Calculated properties

Q: What does r²SCAN+rVV10 give for Cs12PaO7 [R-3, rhombohedral]?
A: The electrons per atom (filled shells, O 2p) is 5.1 and the band centre from the Fermi level (filled shells, O 2p) is -2.50 eV.

Task: estimate the r²SCAN+U result for Rb3SrPu2O9 [Cm, monoclinic].
Answer: electrons per atom (filled shells, O 2p) 4.7 and band centre from the valence band top (filled shells, O 2p) -2.43 eV